Simulation summary

DFT-HSE06 predicts that SrGe₂F₆ (C2/c) has a theoretical bandgap of 5.34 eV.
TASK predicts that CGe₁₃Si₂ (P3m1) has a theoretical bandgap of 0.00 eV.
DFT-r2SCAN predicts that Be₃Cu (R3m) has a theoretical bandgap of 0.00 eV.
PBEsol+DMFT gives a (110)-oriented surface of Ni₅Pt (P4/mmm) (3.6 Å slab) a theoretical bandgap of 0.00 eV.
DFT-HSE06 predicts that PbBaI₄ (C2/m) has a theoretical bandgap of 3.36 eV.
DFT-PBEsol predicts that WHfAg₂O₆ (R3̄) (in the Na₂HfWO₆ lattice) has a theoretical bandgap of 1.47 eV.
r2SCAN+U predicts that WLiNaCl₆ (P3̄1c) has a theoretical bandgap of 1.71 eV.
an optimally tuned hybrid with spin-orbit coupling predicts that (CH₃NH₃)₂HgCl₄ (Cmce) has a theoretical bandgap of 5.16 eV.
DFT-HSE06 predicts that C8H10BrNO (P-1) has a theoretical bandgap of 3.67 eV.
r2SCAN+U+rVV10 gives MnF₃ (I4₁/a) a theoretical bandgap of 0.89 eV.
DFT-r2SCAN gives TaScPtO₆ (P4₂nm) a theoretical bandgap of 1.45 eV.
DFT-HSE06 gives KLuMg6S8 (R-3m) a theoretical bandgap of 3.84 eV.
r2SCAN+rVV10 gives Rb2Pu3Se6 (C2/m) a theoretical bandgap of 0.00 eV.
DFT-r2SCAN predicts that Na2PdO2 (Cmc21) has a theoretical bandgap of 1.87 eV.
DFT-HSE06 gives K₂CoSe₂O₆ (C2/m) a theoretical bandgap of 4.86 eV.
DFT-r2SCAN gives Zn₃La₃Ge (Imm2) a theoretical bandgap of 0.00 eV.
HSE12s gives Sn₂Al₃RhY₃ (P6̄2m) a theoretical bandgap of 0.00 eV.
DFT-HSE06 predicts that Tl2HBr3 (C2/c) has a theoretical bandgap of 3.31 eV.
DFT-HSE06 predicts that VNaCs₂Br₆ (Fm3̄m) has a theoretical bandgap of 2.63 eV.
In experiments on Fe (Fm-3m), the band gap is 0 eV (gamma, metallic, no gap). DFT-r2SCAN gives fcc Fe (Fm-3m) a theoretical bandgap of 0.00 eV.
TASK gives ordered In₀.₄Al₀.₆Sb (R3m) a theoretical bandgap of 1.52 eV.
DD-r2SCANH predicts that SrPtO3 (Cmcm) has a theoretical bandgap of 2.82 eV.
DFT-r2SCAN gives ScFe3Si2 (P6/mmm) a theoretical bandgap of 0.00 eV.
DFT-HSE06 predicts that ZnBa₂O₂Cl₂ (C2/m) has a theoretical bandgap of 5.47 eV.
DFT-HSE06 gives ZnPtHfMg (F4̄3m) (at p = 5 GPa) a theoretical bandgap of 0.00 eV.
r2SCAN+rVV10 gives C4H6F4O2 (P21/c) a theoretical bandgap of 6.52 eV.
DFT-HSE06 predicts that W₅Nb₃ (C2) has a theoretical bandgap of 0.00 eV.
DFT-HSE06 gives Ti₂Zr₂Fe₃Li₅O₁₅ (C2/c) a theoretical bandgap of 3.15 eV.
DFT-HSE06 gives Ce3YN4 (Cmmm) a theoretical bandgap of 0.00 eV.
DFT-HSE06 gives Sc2ZrPt3 (Immm) a theoretical bandgap of 0.00 eV.
DFT-HSE06 predicts that In₂YbSe₄ (Cccm) has a theoretical bandgap of 1.41 eV.
optPBE-vdW gives WHfC (P31m) a theoretical bandgap of 0.00 eV.